First-principles data

Formula, Space group, System, Theory, Remark, Result
B1 CdS, -, electrons in the conduction band, r²SCAN with spin–orbit coupling, "The undoped crystal's own electrons and holes change the coefficient by 10 μV/K or more up to 10¹⁸ per cm³ at 600 K and up to 10¹⁹ at 900 K, and the second set's often at heavier doping and lower temperature too. Those values hang on the gap, and on giving electrons and holes the same relaxation time. r2SCAN usually makes a gap too narrow. HSE06 gives these bands a gap of 1.23 eV", Seebeck coefficient at 600 K (doping 1e+18 per cm³) -480 μV/K; Seebeck coefficient at 600 K (doping 1e+19 per cm³) -300 μV/K; Seebeck coefficient at 600 K (doping 1e+20 per cm³) -126 μV/K
ordered AgInTe0.5Se1.5, C2, electrons in the conduction band, HSE06 with spin–orbit coupling, -, Seebeck coefficient at 600 K (doping 1e+18 per cm³) -289 μV/K; Seebeck coefficient at 600 K (doping 1e+19 per cm³) -123 μV/K
metacinnabar (HgS), -, electrons in the conduction band, r²SCAN with spin–orbit coupling, "The undoped crystal's own electrons and holes change the coefficient by 10 μV/K or more up to 10¹⁸ per cm³ at 300 K, up to 10¹⁹ at 600 K and up to 10¹⁹ at 900 K, and the second set's often at heavier doping and lower temperature too. Those values hang on the gap, and on giving electrons and holes the same relaxation time. r2SCAN usually makes a gap too narrow. HSE06 gives these bands a gap of 0.37 eV", Seebeck coefficient at 600 K (doping 1e+18 per cm³) -55 μV/K; Seebeck coefficient at 600 K (doping 1e+19 per cm³) -78 μV/K
Cd2MgSe2S, Cmc2_1, hole carriers, r²SCAN with spin–orbit coupling, -, Seebeck coefficient at 600 K (doping 1e+18 per cm³) 660 μV/K; Seebeck coefficient at 600 K (doping 1e+19 per cm³) 462 μV/K; Seebeck coefficient at 600 K (doping 1e+20 per cm³) 270 μV/K; Seebeck coefficient at 600 K (doping 1e+21 per cm³) 112 μV/K
IrS2, Pnma, electrons in the conduction band, r²SCAN with spin–orbit coupling, "The undoped crystal's own electrons and holes change the coefficient by 10 μV/K or more up to 10¹⁹ per cm³ at 600 K and up to 10²⁰ at 900 K, and the second set's often at heavier doping and lower temperature too. Those values, of which some even have their sign reversed, hang on the gap, and on giving electrons and holes the same relaxation time. r2SCAN usually makes a gap too narrow. HSE06 gives these bands a gap of 1.11 eV", Seebeck coefficient at 600 K (doping 1e+18 per cm³) -199 μV/K; Seebeck coefficient at 600 K (doping 1e+19 per cm³) -490 μV/K; Seebeck coefficient at 600 K (doping 1e+20 per cm³) -313 μV/K; Seebeck coefficient at 600 K (doping 1e+21 per cm³) -151 μV/K
CuLaSi, P6_3/mmc, hole carriers, HSE06 with spin–orbit coupling, -, Seebeck coefficient at 600 K (doping 1e+18 per cm³) -25 μV/K; Seebeck coefficient at 600 K (doping 1e+19 per cm³) -25 μV/K; Seebeck coefficient at 600 K (doping 1e+20 per cm³) -24 μV/K
witherite (BaCO3), Pnma, holes, r²SCAN with spin–orbit coupling, -, Seebeck coefficient at 600 K (doping 1e+18 per cm³) 781 μV/K; Seebeck coefficient at 600 K (doping 1e+19 per cm³) 583 μV/K; Seebeck coefficient at 600 K (doping 1e+20 per cm³) 385 μV/K; Seebeck coefficient at 600 K (doping 1e+21 per cm³) 187 μV/K
PtRb2Cl6, Fm-3m, electrons in the conduction band, r²SCAN with spin–orbit coupling, -, Seebeck coefficient at 600 K (doping 1e+18 per cm³) -638 μV/K; Seebeck coefficient at 600 K (doping 1e+19 per cm³) -440 μV/K; Seebeck coefficient at 600 K (doping 1e+20 per cm³) -247 μV/K; Seebeck coefficient at 600 K (doping 1e+21 per cm³) -85 μV/K
Sr2NI, R-3m, electrons in the conduction band, HSE06 with spin–orbit coupling, -, Seebeck coefficient at 600 K (doping 1e+18 per cm³) -613 μV/K; Seebeck coefficient at 600 K (doping 1e+19 per cm³) -416 μV/K; Seebeck coefficient at 600 K (doping 1e+20 per cm³) -224 μV/K; Seebeck coefficient at 600 K (doping 1e+21 per cm³) -76 μV/K
2H-AgInO2, P63/mmc, electrons, r²SCAN with spin–orbit coupling, "The undoped crystal's own electrons and holes change the coefficient by 10 μV/K or more up to 10¹⁹ per cm³ at 900 K, and the second set's often at heavier doping and lower temperature too. Those values hang on the gap, and on giving electrons and holes the same relaxation time. r2SCAN usually makes a gap too narrow. HSE06 gives these bands a gap of 1.64 eV", Seebeck coefficient at 600 K (doping 1e+18 per cm³) -434 μV/K; Seebeck coefficient at 600 K (doping 1e+19 per cm³) -247 μV/K; Seebeck coefficient at 600 K (doping 1e+20 per cm³) -93 μV/K
InNi2Ti2Sb, I-42d, electrons in the conduction band, HSE06 with spin–orbit coupling, -, Seebeck coefficient at 600 K (doping 1e+18 per cm³) -417 μV/K; Seebeck coefficient at 600 K (doping 1e+19 per cm³) -441 μV/K; Seebeck coefficient at 600 K (doping 1e+20 per cm³) -252 μV/K; Seebeck coefficient at 600 K (doping 1e+21 per cm³) -88 μV/K
pyrite FeS2, -, hole carriers, r²SCAN with spin–orbit coupling, "The undoped crystal's own electrons and holes change the coefficient by 10 μV/K or more up to 10¹⁸ per cm³ at 600 K and up to 10²⁰ at 900 K, and the second set's often at heavier doping and lower temperature too. Those values, of which some even have their sign reversed, hang on the gap, and on giving electrons and holes the same relaxation time. r2SCAN usually makes a gap too narrow; The holes are so heavy that they may hop rather than move in bands, which the calculation assumes", Seebeck coefficient at 600 K (doping 1e+18 per cm³) 785 μV/K; Seebeck coefficient at 600 K (doping 1e+19 per cm³) 749 μV/K; Seebeck coefficient at 600 K (doping 1e+20 per cm³) 553 μV/K; Seebeck coefficient at 600 K (doping 1e+21 per cm³) 354 μV/K
AuAgF4, I4/mcm, hole carriers, HSE06 with spin–orbit coupling, "The holes are so heavy that they may hop rather than move in bands, which the calculation assumes", Seebeck coefficient at 600 K (doping 1e+18 per cm³) 831 μV/K; Seebeck coefficient at 600 K (doping 1e+19 per cm³) 633 μV/K; Seebeck coefficient at 600 K (doping 1e+20 per cm³) 434 μV/K; Seebeck coefficient at 600 K (doping 1e+21 per cm³) 238 μV/K
CsICl2, R-3m, holes, HSE06 with spin–orbit coupling, -, Seebeck coefficient at 600 K (doping 1e+18 per cm³) 761 μV/K; Seebeck coefficient at 600 K (doping 1e+19 per cm³) 563 μV/K; Seebeck coefficient at 600 K (doping 1e+20 per cm³) 366 μV/K; Seebeck coefficient at 600 K (doping 1e+21 per cm³) 172 μV/K
CaTi5O11, Pnma, electrons, r²SCAN with spin–orbit coupling, -, Seebeck coefficient at 600 K (doping 1e+18 per cm³) -761 μV/K; Seebeck coefficient at 600 K (doping 1e+19 per cm³) -563 μV/K; Seebeck coefficient at 600 K (doping 1e+20 per cm³) -365 μV/K; Seebeck coefficient at 600 K (doping 1e+21 per cm³) -169 μV/K
wurtzite BeO, -, hole carriers, r²SCAN with spin–orbit coupling, -, Seebeck coefficient at 600 K (doping 1e+18 per cm³) 761 μV/K; Seebeck coefficient at 600 K (doping 1e+19 per cm³) 563 μV/K; Seebeck coefficient at 600 K (doping 1e+20 per cm³) 368 μV/K; Seebeck coefficient at 600 K (doping 1e+21 per cm³) 187 μV/K
Li3P7, P212121, electrons, r²SCAN with spin–orbit coupling, -, Seebeck coefficient at 600 K (doping 1e+18 per cm³) -723 μV/K; Seebeck coefficient at 600 K (doping 1e+19 per cm³) -525 μV/K; Seebeck coefficient at 600 K (doping 1e+20 per cm³) -328 μV/K; Seebeck coefficient at 600 K (doping 1e+21 per cm³) -139 μV/K
ordered Ba0.2Sr0.8Te, I4/mmm, electrons in the conduction band, r²SCAN with spin–orbit coupling, -, Seebeck coefficient at 600 K (doping 1e+18 per cm³) -547 μV/K; Seebeck coefficient at 600 K (doping 1e+19 per cm³) -351 μV/K; Seebeck coefficient at 600 K (doping 1e+20 per cm³) -171 μV/K; Seebeck coefficient at 600 K (doping 1e+21 per cm³) -47 μV/K
SnBi4S7, P-3m1, electrons in the conduction band, HSE06 with spin–orbit coupling, -, Seebeck coefficient at 600 K (doping 1e+18 per cm³) -334 μV/K; Seebeck coefficient at 600 K (doping 1e+19 per cm³) -234 μV/K; Seebeck coefficient at 600 K (doping 1e+20 per cm³) -86 μV/K
LaSc3S6, P21/m, electrons, r²SCAN with spin–orbit coupling, "The undoped crystal's own electrons and holes change the coefficient by 10 μV/K or more up to 10¹⁸ per cm³ at 900 K, and the second set's often at heavier doping and lower temperature too. Those values hang on the gap, and on giving electrons and holes the same relaxation time. r2SCAN usually makes a gap too narrow. HSE06 gives these bands a gap of 1.45 eV", Seebeck coefficient at 600 K (doping 1e+18 per cm³) -562 μV/K; Seebeck coefficient at 600 K (doping 1e+19 per cm³) -365 μV/K; Seebeck coefficient at 600 K (doping 1e+20 per cm³) -176 μV/K; Seebeck coefficient at 600 K (doping 1e+21 per cm³) -38 μV/K
Sn3Ti7O20, Cmmm, electrons in the conduction band, r²SCAN with spin–orbit coupling, -, Seebeck coefficient at 600 K (doping 1e+18 per cm³) -623 μV/K; Seebeck coefficient at 600 K (doping 1e+19 per cm³) -426 μV/K; Seebeck coefficient at 600 K (doping 1e+20 per cm³) -234 μV/K; Seebeck coefficient at 600 K (doping 1e+21 per cm³) -87 μV/K
ZnBiO2F, P4mm, hole carriers, r²SCAN with spin–orbit coupling, -, Seebeck coefficient at 600 K (doping 1e+18 per cm³) 674 μV/K; Seebeck coefficient at 600 K (doping 1e+19 per cm³) 475 μV/K; Seebeck coefficient at 600 K (doping 1e+20 per cm³) 277 μV/K; Seebeck coefficient at 600 K (doping 1e+21 per cm³) 90 μV/K
ordered Mg0.75Hg0.25O, Cmmm, hole carriers, HSE06 with spin–orbit coupling, -, Seebeck coefficient at 600 K (doping 1e+18 per cm³) 690 μV/K; Seebeck coefficient at 600 K (doping 1e+19 per cm³) 491 μV/K; Seebeck coefficient at 600 K (doping 1e+20 per cm³) 294 μV/K; Seebeck coefficient at 600 K (doping 1e+21 per cm³) 113 μV/K
ZrK2Ge2O7, C2/c, electrons in the conduction band, HSE06 with spin–orbit coupling, -, Seebeck coefficient at 600 K (doping 1e+18 per cm³) -491 μV/K; Seebeck coefficient at 600 K (doping 1e+19 per cm³) -296 μV/K; Seebeck coefficient at 600 K (doping 1e+20 per cm³) -124 μV/K; Seebeck coefficient at 600 K (doping 1e+21 per cm³) -55 μV/K